First-principles data

Task: estimate the r2SCAN shifted to the HSE06 gap result for apatite-type Ba5Os3O15Cl.
Answer: RI (long-wavelength limit) 2.05, electronic dielectric constant 4.22, refractive index at 589 nm 2.15, long-wavelength birefringence 0.056, 589 nm birefringence 0.068 and photon energy hν at the 1 per micron onset of direct absorption 2.46 eV

Q: What does r2SCAN shifted to the HSE06 gap + SOC give for Fr2TlYI6 (space group Fm-3m)?
A: The RI (long-wavelength limit) is 1.99, the electronic dielectric constant is 3.96, the refractive index at 589 nm is 2.09, the V-number is 13, the photon energy hν at the 1 per micron onset of direct absorption is 3.48 eV and the calculated onset energy in excess of the band gap E_g is 0.00 eV.

Q: What does r2SCAN+rVV10 shifted to the HSE06 gap give for Tl4Nd3TmS8 (space group R-3m)?
A: The RI (long-wavelength limit) is 2.59, the electronic dielectric constant is 6.70, the refractive index at 589 nm is 2.78, the long-wavelength birefringence is 0.045, the 589 nm birefringence is 0.062 and the photon energy hν at the 1 per micron onset of direct absorption is 2.96 eV.

Q: What does r2SCAN+U shifted to the HSE06 gap give for SrFeF4 (space group I4/mcm)?
A: The RI (long-wavelength limit) is 1.50, the electronic dielectric constant is 2.26, the refractive index at 589 nm is 1.51, the long-wavelength birefringence is 0.016, the 589 nm birefringence is 0.018 and the V-number is 67.

Q: What does r2SCAN+U shifted to the HSE06 gap give for Na2UBr6 (space group P-3m1)?
A: The RI (long-wavelength limit) is 1.79, the electronic dielectric constant is 3.20, the refractive index at 589 nm is 1.84, the long-wavelength birefringence is 0.015, the 589 nm birefringence is 0.017 and the V-number is 23.

Task: estimate the r2SCAN shifted to the HSE06 gap result for Pb2TcF8 (space group C2/m).
Answer: RI (long-wavelength limit) 1.69, electronic dielectric constant 2.87, refractive index at 589 nm 1.72, long-wavelength birefringence 0.035, 589 nm birefringence 0.036 and V-number 41

Task: estimate the r2SCAN shifted to the HSE06 gap result for Na2ZrSeS2 (space group C2/m).
Answer: RI (long-wavelength limit) 2.44, electronic dielectric constant 5.97, refractive index at 589 nm 2.69, long-wavelength birefringence 0.155, 589 nm birefringence 0.238 and photon energy hν at the 1 per micron onset of direct absorption 2.92 eV

Q: What does r2SCAN+rVV10 shifted to the HSE06 gap give for C36H34O2 (space group P-1)?
A: The RI (long-wavelength limit) is 1.92, the electronic dielectric constant is 3.69, the refractive index at 589 nm is 2.13, the long-wavelength birefringence is 0.363, the 589 nm birefringence is 0.726 and the photon energy hν at the 1 per micron onset of direct absorption is 2.48 eV.

Task: estimate the r2SCAN shifted to the HSE06 gap result for Sr2ScRuO6 (space group C2/m).
Answer: RI (long-wavelength limit) 2.31, electronic dielectric constant 5.34, refractive index at 589 nm 2.50, long-wavelength birefringence 0.039, 589 nm birefringence 0.077 and photon energy hν at the 1 per micron onset of direct absorption 2.86 eV

Q: What does r2SCAN shifted to the HSE06 gap give for Mg2SnSiN4 (space group I-42m)?
A: The RI (long-wavelength limit) is 2.15, the electronic dielectric constant is 4.64, the refractive index at 589 nm is 2.23, the long-wavelength birefringence is 0.098, the 589 nm birefringence is 0.114 and the V-number is 20.

Task: estimate the r2SCAN+rVV10 shifted to the HSE06 gap result for Rb3Y2ScTe6 (space group C2/m).
Answer: RI (long-wavelength limit) 2.47, electronic dielectric constant 6.09, refractive index at 589 nm 2.76, long-wavelength birefringence 0.158, 589 nm birefringence 0.290 and photon energy hν at the 1 per micron onset of direct absorption 2.67 eV

Task: estimate the r2SCAN+rVV10 shifted to the HSE06 gap result for (H3O)SO3F (space group Pnma).
Answer: RI (long-wavelength limit) 1.51, electronic dielectric constant 2.28, refractive index at 589 nm 1.52, long-wavelength birefringence 0.040, 589 nm birefringence 0.041 and V-number 92

Q: What does r2SCAN shifted to the HSE06 gap give for Li2AgLaCl6 (space group R3)?
A: The RI (long-wavelength limit) is 1.76, the electronic dielectric constant is 3.09, the refractive index at 589 nm is 1.78, the long-wavelength birefringence is 0.022, the 589 nm birefringence is 0.023 and the V-number is 44.

Q: What does r2SCAN+rVV10 shifted to the HSE06 gap give for C12H16CuN4O4 (space group P2_1/c)?
A: The RI (long-wavelength limit) is 1.61, the electronic dielectric constant is 2.59, the refractive index at 589 nm is 1.63, the long-wavelength birefringence is 0.070, the 589 nm birefringence is 0.074 and the V-number is 45.

Q: What does r2SCAN shifted to the HSE06 gap give for Ba3H2As4O14 (space group C2/c)?
A: The RI (long-wavelength limit) is 1.70, the electronic dielectric constant is 2.89, the refractive index at 589 nm is 1.72, the long-wavelength birefringence is 0.033, the 589 nm birefringence is 0.034 and the V-number is 54.

Task: estimate the r2SCAN shifted to the HSE06 gap result for GeIrS (space group P2_1/c).
Answer: RI (long-wavelength limit) 3.68, electronic dielectric constant 13.5, refractive index at 589 nm 4.43, long-wavelength birefringence 0.215, 589 nm birefringence 0.440 and photon energy hν at the 1 per micron onset of direct absorption 1.80 eV

Task: estimate the r2SCAN shifted to the HSE06 gap result for CuAs2O6 (space group C2/m).
Answer: RI (long-wavelength limit) 1.94, electronic dielectric constant 3.75, refractive index at 589 nm 1.97, long-wavelength birefringence 0.121, 589 nm birefringence 0.140 and V-number 36

Q: What does r2SCAN shifted to the HSE06 gap give for potassium lutetium tungstate (space group C2/c)?
A: The RI (long-wavelength limit) is 2.08, the electronic dielectric constant is 4.32, the refractive index at 589 nm is 2.13, the long-wavelength birefringence is 0.051, the 589 nm birefringence is 0.055 and the V-number is 30.
In the lab, it shows a refractive index of 2.03 (monoclinic I2/c, at 1000 nm, middle principal value).

Task: estimate the r2SCAN+rVV10 shifted to the HSE06 gap result for C9H10O3 (space group P2_1).
Answer: RI (long-wavelength limit) 1.69, electronic dielectric constant 2.85, refractive index at 589 nm 1.72, long-wavelength birefringence 0.088, 589 nm birefringence 0.102 and V-number 29

Task: estimate the r2SCAN+rVV10 shifted to the HSE06 gap result for Rb3InS3 (space group C2/m).
Answer: RI (long-wavelength limit) 1.90, electronic dielectric constant 3.61, refractive index at 589 nm 1.97, long-wavelength birefringence 0.071, 589 nm birefringence 0.085 and V-number 17

Task: estimate the r2SCAN shifted to the HSE06 gap result for Rb3PaF8 (space group I4/mmm).
Answer: RI (long-wavelength limit) 1.48, electronic dielectric constant 2.18, refractive index at 589 nm 1.49, long-wavelength birefringence 0.001, 589 nm birefringence 0.001 and V-number 66

Q: What does r2SCAN+rVV10 shifted to the HSE06 gap give for C9H8N2O7 (space group Fdd2)?
A: The RI (long-wavelength limit) is 1.65, the electronic dielectric constant is 2.71, the refractive index at 589 nm is 1.67, the long-wavelength birefringence is 0.113, the 589 nm birefringence is 0.123 and the V-number is 51.

Task: estimate the r2SCAN+rVV10 shifted to the HSE06 gap result for C6H2BrF3 (space group Pc).
Answer: RI (long-wavelength limit) 1.74, electronic dielectric constant 3.03, refractive index at 589 nm 1.78, long-wavelength birefringence 0.310, 589 nm birefringence 0.341 and V-number 26

Q: What does r2SCAN shifted to the HSE06 gap give for Ba3SrZn2W2O12 (space group R3m)?
A: The RI (long-wavelength limit) is 2.11, the electronic dielectric constant is 4.47, the refractive index at 589 nm is 2.17, the long-wavelength birefringence is 0.001, the 589 nm birefringence is 0.001 and the V-number is 29.